According to r2SCAN0, Na2BeF4 in I4/mmm has a volume of the conventional unit cell (Z = 2) of 135.2 Å³.
At the DFT-r2SCAN level, Hg2ZnTe3 in I-4m2 shows a unit-cell volume of 395.8 Å³ and a number of atoms in the cell of 12.